{"compound": "N₃Zr₄", "space_group": "C2/m, no. 12", "method": "DFT (r2SCAN)", "absorption cross section per particle volume (C_abs/V) for a small sphere immersed in water, 400 to 700 nm [μm²/μm³]": 20, "absorption cross section per particle volume (C_abs/V) for a small sphere immersed in water, 700 to 1350 nm [μm²/μm³]": 5.9}
{"compound": "ZrTiNi4Si4", "space_group": "Cmmm", "method": "MS-B86bl", "formation enthalpy [eV/atom]": -0.71}
{"compound": "CaO₆Ru₂", "space_group": "P3̄1m, no. 162", "system": "at 300 K", "method": "DFT (r2SCAN)", "v_median of heat carriers along the axis of largest κ [km/s]": 2.3, "median phonon lifetime (heat-carrying modes, κ_max direction) [ps]": 7.6}
{"compound": "inverse Heusler InMn₂Ni", "method": "DFT (r2SCAN)", "interband contribution to ε_2 at 0.5 eV": 43, "interband contribution to ε_2 at 0.75 eV": 24, "interband contribution to ε_2 at 1 eV": 18, "interband contribution to ε_2 at 1.25 eV": 30, "interband contribution to ε_2 at 1.5 eV": 17, "interband contribution to ε_2 at 2 eV": 13}